Crystal, Space group, Case, expt., Theory, Result
TiW, I4/mmm, -, -, HISS, calculated E_g 0.00 eV
Sr3YFeO6, R-3c, -, -, r²SCAN+U, Sr-site V_zz 4.80 ×10²¹ V/m²; EFG asymmetry parameter η at the Sr site 0.23; abs(C_Q) for Sr 35.4 MHz; highest ν_NQR(Sr) 5.88 MHz; Fe-site V_zz -1.59 ×10²¹ V/m²; EFG asymmetry parameter η at the Fe site 0.00
S3Se3TeZn7, Cm, -, -, r²SCAN, average volume per atom 22.1 Å³/atom
OZr3, R-3c, "lead at the zirconium position (Pb_Zr), site fraction 1/24", -, mBEEF, density of states within about 0.4 eV of the Fermi energy 0.596 states/eV per atom
Gd3O7U, P-1, -, -, HSE, calculated E_g 3.48 eV
Y3Zn2Al, P-3m1, -, -, r²SCAN, net magnetic moment μ 0.00 μ_B/atom
hedenbergite (CaFeO6Si2), -, -, shear modulus 61 GPa (hedenbergite), GGA-PBE, orientation-averaged shear modulus G 53.1 GPa; polycrystalline elastic modulus E 137 GPa; isotropic Poisson ratio ν 0.287; elastic stiffness c11 207 GPa; elastic stiffness c12 81.1 GPa; elastic stiffness c13 60.2 GPa
CaPdZn2Ge, Imm2, -, -, r²SCAN, Ca-site V_zz -0.24 ×10²¹ V/m²; EFG asymmetry parameter η at the Ca site 0.61; abs(C_Q) for Ca 0.237 MHz; highest ν_NQR(Ca) 0.049 MHz; Pd-site V_zz -1.94 ×10²¹ V/m²; EFG asymmetry parameter η at the Pd site 0.42